DFT results

hexagonal intermetallic ErMn₆Sn₆ (P6/mmm, no. 191) was studied in r²SCAN, where its ΔE_hull equals 1 meV atom⁻¹, its N(E_F) equals 0.52 per eV per atom, its band-structure Sommerfeld coefficient γ_band equals 15.9 mJ/(mol K²), its volumetric mass density equals 8.06 g/cm³, its non-4f contribution to the total magnetic moment equals 0.00 μB per formula unit and its formation energy with SOC equals -0.182 eV per atom. Within r2SCAN+rVV10, orthorhombic strontium palladium antimonide Sr₂PdSb₃ (Pmm2, no. 25) is found to have a ΔE_hull of 120 meV atom⁻¹, an atomisation energy per atom of 3.61 eV per atom, a N(E_F) of 0.32 per eV per atom, a band-structure Sommerfeld coefficient γ_band of 4.50 mJ/(mol K²), a volumetric mass density of 5.96 g/cm³ and a formation energy with SOC of -0.823 eV per atom. Within r²SCAN, rhombohedral lanthanum gallium carbide La₁₂Ga₆C (R-3, no. 148) is found to have a ΔE_hull of 72 meV atom⁻¹, an atomisation energy per atom of 4.21 eV per atom, a N(E_F) of 0.61 per eV per atom, a band-structure Sommerfeld coefficient γ_band of 27.2 mJ/(mol K²) and a volumetric mass density of 5.94 g/cm³. monoclinic lanthanum cobalt palladium iodide La₄CoPdI₂ (P2/m, no. 10) was studied in r2SCAN+rVV10, where its ΔE_hull equals 0.0 meV atom⁻¹, its atomisation energy per atom equals 4.55 eV per atom, its N(E_F) equals 0.61 per eV per atom, its band-structure Sommerfeld coefficient γ_band equals 11.44 mJ/(mol K²), its volumetric mass density equals 6.46 g/cm³ and its formation energy with SOC equals -0.881 eV per atom. cubic rubidium mercury fluoride Rb₃Hg₄F₁₂ (Im-3, no. 204) was studied in r²SCAN, where its ΔE_hull equals 2 meV atom⁻¹, its atomisation energy per atom equals 2.77 eV per atom, its N(E_F) equals 0.27 per eV per atom, its band-structure Sommerfeld coefficient γ_band equals 12.3 mJ/(mol K²), its volumetric mass density equals 5.99 g/cm³ and its formation energy with SOC equals -1.999 eV per atom. tetragonal intermetallic YAl₆ (P4/nbm, no. 125) was studied in r²SCAN, where its ΔE_hull equals 84 meV atom⁻¹, its atomisation energy per atom equals 3.85 eV per atom, its N(E_F) equals 0.19 per eV per atom, its band-structure Sommerfeld coefficient γ_band equals 3.15 mJ/(mol K²) and its volumetric mass density equals 3.08 g/cm³. Within r²SCAN, cubic rhodium iridium silicide RhIrSi (F-43m, no. 216) is found to have a ΔE_hull of 30 meV atom⁻¹, an atomisation energy per atom of 6.39 eV per atom, a N(E_F) of 0.75 per eV per atom, a band-structure Sommerfeld coefficient γ_band of 5.31 mJ/(mol K²), a volumetric mass density of 12.28 g/cm³ and a formation energy with SOC of -0.628 eV per atom. hexagonal intermetallic SrMn₂Pt₃ (P6/mmm, no. 191) was studied in r²SCAN, where its ΔE_hull equals 75 meV atom⁻¹, its atomisation energy per atom equals 4.95 eV per atom, its N(E_F) equals 0.53 per eV per atom, its band-structure Sommerfeld coefficient γ_band equals 7.56 mJ/(mol K²), its volumetric mass density equals 11.54 g/cm³ and its formation energy with SOC equals -0.708 eV per atom. Within r²SCAN, rhombohedral intermetallic MnNi₄Ga₃ (R-3m, no. 166) is found to have a ΔE_hull of 26 meV atom⁻¹, an atomisation energy per atom of 4.17 eV per atom, a N(E_F) of 0.44 per eV per atom, a band-structure Sommerfeld coefficient γ_band of 8.32 mJ/(mol K²) and a volumetric mass density of 8.64 g/cm³. Within r²SCAN, LaCoIn2 (Cmcm) is found to have a ΔE_hull of 152 meV atom⁻¹, an atomisation energy per atom of 3.71 eV per atom, a N(E_F) of 0.36 per eV per atom, a band-structure Sommerfeld coefficient γ_band of 3.40 mJ/(mol K²) and a volumetric mass density of 8.07 g/cm³. tetragonal intermetallic Nb₃MoMn₂ (P4/mmm, no. 123) was studied in r²SCAN, where its ΔE_hull equals 82 meV atom⁻¹, its atomisation energy per atom equals 5.22 eV per atom, its N(E_F) equals 0.57 per eV per atom, its band-structure Sommerfeld coefficient γ_band equals 8.04 mJ/(mol K²) and its volumetric mass density equals 8.46 g/cm³. Within r²SCAN, orthorhombic intermetallic Ti₆Mn₅Ga (Immm, no. 71) is found to have a ΔE_hull of 26 meV atom⁻¹, an atomisation energy per atom of 4.10 eV per atom, a N(E_F) of 0.89 per eV per atom, a band-structure Sommerfeld coefficient γ_band of 25.3 mJ/(mol K²) and a volumetric mass density of 6.00 g/cm³. monoclinic Sc₄BBr₃Cl₂ (C2/m, no. 12) was studied in r²SCAN, where its ΔE_hull equals 0.0 meV atom⁻¹, its atomisation energy per atom equals 4.59 eV per atom, its N(E_F) equals 0.42 per eV per atom, its band-structure Sommerfeld coefficient γ_band equals 10.0 mJ/(mol K²) and its volumetric mass density equals 3.67 g/cm³. orthorhombic cobalt uranium sulfide CoUS₃ (Pnma, no. 62) was studied in r²SCAN, where its ΔE_hull equals 20 meV atom⁻¹, its atomisation energy per atom equals 5.09 eV per atom, its N(E_F) equals 0.28 per eV per atom, its band-structure Sommerfeld coefficient γ_band equals 3.25 mJ/(mol K²), its volumetric mass density equals 7.24 g/cm³ and its formation energy with SOC equals -1.280 eV per atom. Within r²SCAN, orthorhombic intermetallic Ta₂Rh₃ (Fdd2, no. 43) is found to have a ΔE_hull of 73 meV atom⁻¹, an atomisation energy per atom of 6.96 eV per atom, a N(E_F) of 0.67 per eV per atom, a band-structure Sommerfeld coefficient γ_band of 7.90 mJ/(mol K²), a volumetric mass density of 14.46 g/cm³ and a formation energy with SOC of -0.521 eV per atom. Within r²SCAN, Sr2Rh4Sn3Bi (P-4m2) is found to have a ΔE_hull of 52 meV atom⁻¹, an atomisation energy per atom of 4.36 eV per atom, a N(E_F) of 0.56 per eV per atom, a band-structure Sommerfeld coefficient γ_band of 13.2 mJ/(mol K²), a volumetric mass density of 8.44 g/cm³ and a formation energy with SOC of -0.601 eV per atom. monoclinic intermetallic YMg₃Pt (P2₁/m, no. 11) was studied in r²SCAN, where its ΔE_hull equals 41 meV atom⁻¹, its atomisation energy per atom equals 3.56 eV per atom, its N(E_F) equals 0.49 per eV per atom, its band-structure Sommerfeld coefficient γ_band equals 5.75 mJ/(mol K²), its volumetric mass density equals 5.34 g/cm³ and its formation energy with SOC equals -0.562 eV per atom. orthorhombic intermetallic LaHfCo₁₀ (Pmmm, no. 47) was studied in r²SCAN, where its ΔE_hull equals 76 meV atom⁻¹, its atomisation energy per atom equals 4.82 eV per atom, its N(E_F) equals 0.77 per eV per atom, its band-structure Sommerfeld coefficient γ_band equals 21.8 mJ/(mol K²), its volumetric mass density equals 9.15 g/cm³ and its formation energy with SOC equals -0.023 eV per atom. Within r²SCAN, triclinic intermetallic Mg₄Pd₇Au (P-1, no. 2) is found to have a ΔE_hull of 79 meV atom⁻¹, an atomisation energy per atom of 3.77 eV per atom, a N(E_F) of 0.35 per eV per atom, a band-structure Sommerfeld coefficient γ_band of 10.0 mJ/(mol K²), a volumetric mass density of 9.17 g/cm³ and a formation energy with SOC of -0.519 eV per atom. orthorhombic palladium gold antimonide PdAu₁₄Sb (Amm2, no. 38) was studied in r²SCAN, where its ΔE_hull equals 52 meV atom⁻¹, its atomisation energy per atom equals 3.41 eV per atom, its N(E_F) equals 0.34 per eV per atom, its band-structure Sommerfeld coefficient γ_band equals 12.6 mJ/(mol K²), its volumetric mass density equals 17.46 g/cm³ and its formation energy with SOC equals 0.001 eV per atom. Within r²SCAN, tetragonal magnesium palladium copper hydride MgPd₂CuH (P4/mmm, no. 123) is found to have a ΔE_hull of 0.0 meV atom⁻¹, an atomisation energy per atom of 3.61 eV per atom, a N(E_F) of 0.14 per eV per atom, a band-structure Sommerfeld coefficient γ_band of 1.65 mJ/(mol K²) and a volumetric mass density of 8.41 g/cm³. Within r²SCAN, tetragonal calcium cobalt iridium boride CaCoIrB₂ (I-4m2, no. 119) is found to have a ΔE_hull of 60 meV atom⁻¹, an atomisation energy per atom of 5.77 eV per atom, a N(E_F) of 0.15 per eV per atom, a band-structure Sommerfeld coefficient γ_band of 1.70 mJ/(mol K²), a volumetric mass density of 7.56 g/cm³ and a formation energy with SOC of -0.498 eV per atom. Within r2SCAN+rVV10, orthorhombic francium copper americium sulfide FrCuAm₂S₄ (Cmcm, no. 63) is found to have a ΔE_hull of 0.0 meV atom⁻¹, a N(E_F) of 0.63 per eV per atom, a band-structure Sommerfeld coefficient γ_band of 11.76 mJ/(mol K²), a volumetric mass density of 7.40 g/cm³ and a formation energy with SOC of -1.674 eV per atom. cubic gallium silicide GaSi₂₃ (Pm-3n, no. 223) was studied in r²SCAN, where its ΔE_hull equals 132 meV atom⁻¹, its atomisation energy per atom equals 4.46 eV per atom, its N(E_F) equals 0.18 per eV per atom, its band-structure Sommerfeld coefficient γ_band equals 10.3 mJ/(mol K²) and its volumetric mass density equals 2.25 g/cm³. tetragonal intermetallic V₈Co (I4/mmm, no. 139) was studied in r²SCAN, where its ΔE_hull equals 4 meV atom⁻¹, its atomisation energy per atom equals 4.74 eV per atom, its N(E_F) equals 1.11 per eV per atom, its band-structure Sommerfeld coefficient γ_band equals 23.58 mJ/(mol K²) and its volumetric mass density equals 6.70 g/cm³. Within r²SCAN, Pd6AuIn (P-6m2) is found to have a ΔE_hull of 24 meV atom⁻¹, an atomisation energy per atom of 4.07 eV per atom, a N(E_F) of 1.08 per eV per atom, a band-structure Sommerfeld coefficient γ_band of 20.40 mJ/(mol K²), a volumetric mass density of 12.5 g/cm³ and a formation energy with SOC of -0.271 eV per atom. orthorhombic intermetallic YRhSn (Pnma, no. 62) was studied in r²SCAN, where its ΔE_hull equals 23 meV atom⁻¹, its atomisation energy per atom equals 5.20 eV per atom, its N(E_F) equals 0.52 per eV per atom, its band-structure Sommerfeld coefficient γ_band equals 3.69 mJ/(mol K²), its volumetric mass density equals 8.01 g/cm³ and its formation energy with SOC equals -0.928 eV per atom. Within r²SCAN, monoclinic Pd₂Ni₂Ti₂HfAs₄ (Pm, no. 6) is found to have a ΔE_hull of 42 meV atom⁻¹, an atomisation energy per atom of 4.82 eV per atom, a N(E_F) of 0.16 per eV per atom, a band-structure Sommerfeld coefficient γ_band of 4.1 mJ/(mol K²), a volumetric mass density of 8.53 g/cm³ and a formation energy with SOC of -0.749 eV per atom. orthorhombic cesium potassium plutonium chloride CsK₂PuCl₅ (Immm, no. 71) was studied in r2SCAN+rVV10, where its ΔE_hull equals 76 meV atom⁻¹, its atomisation energy per atom equals 3.67 eV per atom, its N(E_F) equals 0.11 per eV per atom, its band-structure Sommerfeld coefficient γ_band equals 2.25 mJ/(mol K²), its volumetric mass density equals 3.39 g/cm³ and its formation energy with SOC equals -2.201 eV per atom. Within r²SCAN, monoclinic iridium tin germanide IrSn₃Ge (C2/m, no. 12) is found to have a ΔE_hull of 131 meV atom⁻¹, an atomisation energy per atom of 4.21 eV per atom, a N(E_F) of 0.27 per eV per atom, a band-structure Sommerfeld coefficient γ_band of 3.15 mJ/(mol K²), a volumetric mass density of 9.18 g/cm³ and a formation energy with SOC of -0.040 eV per atom. Within r²SCAN, hexagonal intermetallic Sr₂Pt (P-62m, no. 189) is found to have a ΔE_hull of 50 meV atom⁻¹, an atomisation energy per atom of 3.75 eV per atom, a N(E_F) of 0.19 per eV per atom, a band-structure Sommerfeld coefficient γ_band of 1.32 mJ/(mol K²), a volumetric mass density of 6.64 g/cm³ and a formation energy with SOC of -0.627 eV per atom. Within r²SCAN, monoclinic yttrium cobalt silicide Y₂Co₃Si₅ (C2/c, no. 15) is found to have a ΔE_hull of 0.0 meV atom⁻¹, an atomisation energy per atom of 5.29 eV per atom, a N(E_F) of 0.33 per eV per atom, a band-structure Sommerfeld coefficient γ_band of 7.7 mJ/(mol K²) and a volumetric mass density of 5.62 g/cm³.